tetragonal IrNi$_{2}$Cr in I$\bar{4}$m2, #119
functional: DFT (r2SCAN)
width of the hyperbolic region: 0.00 eV
average interband contribution to Im(ε) in the 800–2500 nm range: 75

tetragonal SnZn$_{4}$Au$_{2}$ in P4$_{2}$/mnm, #136
functional: DFT (r2SCAN)
width of the hyperbolic region: 0.00 eV
average interband contribution to Im(ε) in the 800–2500 nm range: 83

Sr2Au4In3Sn in P-4m2
functional: DFT (r2SCAN)
width of the hyperbolic region: 0.00 eV
average interband contribution to Im(ε) in the 800–2500 nm range: 43

tetragonal PtNi$_{3}$Ca$_{2}$P$_{4}$ in P$\bar{4}$m2, #115
functional: DFT (r2SCAN)
width of the hyperbolic region: 0.00 eV
average interband contribution to Im(ε) in the 800–2500 nm range: 33

ScMg5Rh6 in Cmmm
functional: DFT (r2SCAN)
width of the hyperbolic region: 0.00 eV
average interband contribution to Im(ε) in the 800–2500 nm range: 22

orthorhombic Al$_{3}$Ag$_{2}$NiZr$_{2}$Sc in Amm2, #38
functional: DFT (r2SCAN)
width of the hyperbolic region: 0.00 eV
average interband contribution to Im(ε) in the 800–2500 nm range: 37

hexagonal AlCuTm in P$\bar{6}$2m, #189
functional: DFT (r2SCAN)
width of the hyperbolic region: 0.00 eV
average interband contribution to Im(ε) in the 800–2500 nm range: 32

rhombohedral ZrInTe$_{2}$ in R3m, #160
functional: r²SCAN+rVV10
width of the hyperbolic region: 0.00 eV
average interband contribution to Im(ε) in the 800–2500 nm range: 18